DFT results

formula & space group & theory & remark & result \\
\hline
SnSiO4 & I-4, #82 & rigid-ion Morse (force field) & doubtful & unit-cell volume 270.4 Å³; number of formula units Z 2 \\
Mo3AsP2 & P-62c, #190 & rev-vdW-DF2 & - & unit-cell volume (Z = 2) 180.5 Å³ \\
B11 TiCu & - & EAM (force field) & - & unit-cell volume 59.39 Å³; number of atoms in the cell 4 \\
NbIr7 & Fm-3m, #225 & DFT-PBEsol & - & unit-cell volume (32 atoms) 458.8 Å³ \\
LuGa2AlO6 & Cm, #8 & DFT-PBE & - & unit-cell volume (Z = 2) 247.5 Å³ \\
Sc4Se5S & Fdd2 & PET-MAD-S 1.6 (machine-learned potential) & - & unit-cell volume 1896 Å³; number of formula units Z 8 \\
NiPd2Hg2Al2 & Cmmm, #65 & DFT (r2SCAN) & - & unit-cell volume (14 atoms) 222.2 Å³ \\
Ti4N3 & I4/mmm, #139 & SevenNet-0 (machine-learned potential) & - & unit-cell volume 152.4 Å³; number of atoms in the cell 14 \\
HfTiGe2 & P4/mmm, #123 & PET-OMat-S (machine-learned potential) & - & unit-cell volume 75.71 Å³; number of formula units Z 1; volume per atom 18.93 Å³ \\
MoF5 & C2/m & hybrid DFT (HSE06) & it relaxed far from the starting structure & unit-cell volume (Z = 8) 926.4 Å³ \\
CePO4 & P6222 & r2SCAN+U & - & unit-cell volume (Z = 3) 286.7 Å³ \\
ZrPtGe & F-43m, #216 & SCAN & - & unit-cell volume (12 atoms) 228.8 Å³; volume per atom 19.07 Å³ \\